Simulation summary

Crystal	Space group	Theory	Result
BaCu₂V₂O₈ (barium copper vanadium oxide)	I-42d	r2SCAN+U	volume of the unit cell (Z = 8) 1334 Å³; volume per atom 12.83 Å³
Nb₃Ti₄Ge₄ (niobium titanium germanide)	Immm	SevenNet-l3i5 (machine-learned potential)	unit cell volume (22 atoms) 375.4 Å³
B₂O₃	I2₁3	DFT (r2SCAN)	unit cell volume (Z = 12) 2623 Å³
TaNb3C4	Pmm2	DFT (PBEsol)	cell volume V (16 atoms) 180.1 Å³
zinc-blende GaP	F-43m	r2SCAN+SOC	unit cell volume (Z = 4) 162.1 Å³; volume per atom 20.26 Å³
Be₂Zn₃Se₅ (beryllium zinc selenide)	R3m	DFT (PBEsol)	unit cell volume (hexagonal axes) 606.7 Å³; number of formula units Z 3
Ta5Se2	I4/mmm	r2SCAN+rVV10	unit cell volume 262.9 Å³; number of atoms in the cell 14; volume per atom 18.78 Å³
NiCu intermetallic	C2/m	DFT (PBEsol)	unit cell volume (Z = 4) 86.43 Å³
KPO₂F₂	Pnma	DFT (r2SCAN)	volume of the conventional unit cell (Z = 4) 369.8 Å³; volume per atom 15.41 Å³
CaMg₅B₄ (calcium magnesium boride)	P-6m2	DFT (r2SCAN)	unit cell volume 154.5 Å³; number of formula units Z 1
Ca3HgO	Pm-3m	DFT (LDA)	unit cell volume 105.8 Å³; number of atoms in the cell 5; volume per atom 21.16 Å³
FeSe₂ (iron selenide)	C2/m	GAM	volume of the conventional unit cell 322.2 Å³; number of atoms in the cell 18; volume per atom 17.90 Å³